Computed values

[r2SCAN + spin-orbit coupling] Co-Rh-Pt compound Co2RhPt [I4/mmm]: orbital moments (spins along c, Co) = 0.073 μB
[r2SCAN] barium copper tungsten oxide Ba2CuWO6 [I4/mmm], at 600 kelvin: lattice thermal conductivity = 2.6 W/(m K), isotopically pure lattice thermal conductivity = 2.6 W/(m K), lattice thermal conductivity in 100 nm grains = 2.3 W/(m K), lattice thermal diffusivity = 0.90 mm²/s, isochoric heat capacity = 2.90 MJ/(m³ K), heat capacity weighted anharmonic linewidth percent of frequency = 4.9
[r2SCAN] iridium platinum beryllium silicide Ir2Pt6BeSi3 [Cmmm], (010) surface: surface energy = 2.13 J/m²
[r2SCAN with HSE06 band edges] BaSb2O6 [P-31m], Ba-site Tb (remark: further charges may be stable): unpaired electrons outside 4f shells (charge +1) = 0.00, unpaired electrons outside 4f shells (charge 0) = 1